Computed values

## SiI4 (I-43m)
HSE06+D3 results
onset of the high-absorption region (α ≥ 10/μm): 4.554 eV
reflectivity R(λ = 589 nm): 8.776 %
real refractive index (589 nm): 1.842
extinction coefficient at 589 nm: 0.000
real refractive index (193 nm): 2.672
extinction coefficient at 193 nm: 1.064

## HgZn₅S₅Se (No. 156), uniaxially strained by -2.4% along [0001]
revTPSS results
onset of the high-absorption region (α ≥ 10/μm): 3.214 eV
reflectivity R(λ = 589 nm): 22.08 %
real refractive index (589 nm): 2.762
extinction coefficient at 589 nm: 0.161
real refractive index (193 nm): 2.430
extinction coefficient at 193 nm: 1.839

## Ga₅H₉ (No. 107), at p = 0.5 GPa
rev-vdW-DF2 results
onset of the high-absorption region (α ≥ 10/μm): 2.587 eV
reflectivity R(λ = 589 nm): 20.85 %
real refractive index (589 nm): 2.680
extinction coefficient at 589 nm: 0.022
real refractive index (193 nm): 1.828
extinction coefficient at 193 nm: 1.562

## ordered In₀.₇₅Al₀.₂₅P₀.₅Sb₀.₅ (No. 156)
mTASK results
onset of the high-absorption region (α ≥ 10/μm): 2.591 eV
reflectivity R(λ = 589 nm): 29.05 %
real refractive index (589 nm): 3.325
extinction coefficient at 589 nm: 0.200
real refractive index (193 nm): 1.705
extinction coefficient at 193 nm: 2.399

## monoclinic zinc molybdate
DFT-r2SCAN results
onset of the high-absorption region (α ≥ 10/μm): 3.161 eV
reflectivity R(λ = 589 nm): 21.60 %
real refractive index (589 nm): 2.737
extinction coefficient at 589 nm: 0.000
real refractive index (193 nm): 1.920

## silicon (No. 136)
optPBE-vdW results
onset of the high-absorption region (α ≥ 10/μm): 2.003 eV
reflectivity R(λ = 589 nm): 40.86 %
real refractive index (589 nm): 4.454
extinction coefficient at 589 nm: 0.616
real refractive index (193 nm): 0.864
extinction coefficient at 193 nm: 2.652
expt.: Si (diamond, Fd-3m): refractive index 3.4 (300 K)

## Na2AlH5 (P4/mmm)
EV93 results
onset of the high-absorption region (α ≥ 10/μm): 5.465 eV
reflectivity R(λ = 589 nm): 6.923 %
real refractive index (589 nm): 1.714
extinction coefficient at 589 nm: 0.000
real refractive index (193 nm): 2.456
extinction coefficient at 193 nm: 0.665

## Y₃GaO₆ (No. 36), at p = 10 GPa
DFT-PBEsol results
onset of the high-absorption region (α ≥ 10/μm): 4.831 eV
reflectivity R(λ = 589 nm): 13.14 %
real refractive index (589 nm): 2.137
extinction coefficient at 589 nm: 0.000
real refractive index (193 nm): 2.600
extinction coefficient at 193 nm: 0.644